DFT results

| formula | space group | case | theory | result |
|---|---|---|---|---|
| Sr2SnPbSi | Pm | +2.4% equibiaxial strain in (010), other strain components zero | r²SCAN | frequency of the lowest Γ-point optical mode (negative values denote imaginary frequencies) 48.92 cm-1 |
| Cd4Co | I4/m | +2.25% equibiaxial strain in (001), other strain components zero | GGA-PBEsol | frequency of the lowest Γ-point optical mode (negative values denote imaginary frequencies) 31.64 cm-1 |
| BaLaIr2Ge6 | Amm2 | - | GGA-PBEsol | frequency of the lowest Γ-point optical mode (negative values denote imaginary frequencies) 79.92 cm-1 |
| MgGe2O5 | Cmcm | - | GGA-PBEsol | frequency of the lowest Γ-point optical mode (negative values denote imaginary frequencies) 113.7 cm-1; direction-averaged optical dielectric constant 3.870; mean κ_lat (T = 300 K) 7.466 W/m-K; isotropic average of the lattice thermal conductivity tensor at 300 K in the absence of isotopic disorder 7.527 W/m-K; long-wavelength refractive index n_∞ averaged over polarisation directions 1.967 |